{"formula": "Ba2RhN", "sg": "P4/mmm, No. 123", "xc": "r2SCAN+rVV10", "width of the energy range where the principal components of Re ε differ in sign [eV]": 0.17, "average interband ε₂ between 800 and 2500 nm": 11}
{"formula": "Hf0.7La0.23Si0.07O0.884N0.667 glass", "xc": "r2SCAN+rVV10", "remark": "a learned potential made the glass", "isochoric specific heat capacity from harmonic phonons at 500 K [J g⁻¹ K⁻¹]": 0.312, "isochoric specific heat capacity from harmonic phonons at 600 K [J g⁻¹ K⁻¹]": 0.322}